{"compound": "Ge₃SeTe₂", "space_group": "Immm, no. 71", "method": "r²SCAN", "unit cell volume (Z = 2) [Å³]": 301.5}
{"compound": "CuAu-ordered GaAlAs₂", "method": "PET-OMat-S (machine-learned potential)", "unit cell volume [Å³]": 94.70, "number of formula units Z": 1, "volume per atom [Å³]": 23.68}
{"compound": "magnesium rhodium tin germanide (Mg₄Rh₂SnGe)", "space_group": "P6̄m2, no. 187", "method": "GGA-PBEsol", "unit cell volume [Å³]": 144.8, "number of formula units Z": 1}
{"compound": "Zr5Ir", "space_group": "Cmmm", "method": "GGA-PBEsol", "unit cell volume [Å³]": 237.6, "number of atoms in the cell": 12, "volume per atom [Å³]": 19.80}
{"compound": "niobium aluminum carbide (Nb₄AlC₂)", "space_group": "Cmcm, no. 63", "method": "r²SCAN", "unit cell volume [Å³]": 393.1, "number of formula units Z": 4, "volume per atom [Å³]": 14.04}
{"compound": "WReSe4", "space_group": "P-6m2", "method": "LDA", "unit cell volume (Z = 1) [Å³]": 115.5, "volume per atom [Å³]": 19.24}
{"compound": "barium nitride (Ba₃N)", "space_group": "P6₃/mcm, no. 193", "method": "LDA", "unit cell volume (8 atoms) [Å³]": 322.6}
{"compound": "Y4N3", "space_group": "R-3m", "method": "vdW-DF3-opt2", "unit cell volume (hexagonal axes, Z = 3) [Å³]": 358.3}
{"compound": "Zn5S2Se2Te", "space_group": "R3m", "method": "vdW-DF-C09", "unit cell volume (hexagonal axes) [Å³]": 683.7, "number of formula units Z": 3, "volume per atom [Å³]": 22.79}
{"compound": "cadmium arsenide (CdAs₂)", "space_group": "Pna2₁, no. 33", "method": "SevenNet-l3i5 (machine-learned potential)", "unit cell volume [Å³]": 344.4, "number of formula units Z": 4}
{"compound": "protactinium cobalt silicide (PaCo₂Si₂)", "space_group": "I4/mmm, no. 139", "method": "r²SCAN", "unit cell volume [Å³]": 146.9, "number of formula units Z": 2}
{"compound": "Zr3MoSe6", "space_group": "R-3", "method": "SevenNet-l3i5 (machine-learned potential)", "unit cell volume (hexagonal axes, 30 atoms) [Å³]": 678.4, "volume per atom [Å³]": 22.61}
{"compound": "intermetallic La₄Pd₃Rh", "space_group": "Cm, no. 8", "method": "GGA-PBEsol", "unit cell volume [Å³]": 383.6, "number of atoms in the cell": 16}
{"compound": "TaCuAl10", "space_group": "R-3", "method": "r²SCAN", "unit cell volume (hexagonal axes, 36 atoms) [Å³]": 560.8, "volume per atom [Å³]": 15.58}
{"compound": "intermetallic Ca₃ZnAg₂", "space_group": "P4/mmm, no. 123", "method": "GGA-PBEsol", "unit cell volume [Å³]": 143.9, "number of formula units Z": 1}
{"compound": "intermetallic ZrTi₅Zn₆", "space_group": "Immm, no. 71", "method": "r²SCAN", "unit cell volume [Å³]": 379.2, "number of atoms in the cell": 24, "volume per atom [Å³]": 15.80}